Pt3Au6Zn2Hg in Cmm2, #35
functional: r2SCAN meta-GGA
average distance between Hg and its 12 nearest neighbours: 2.852 Å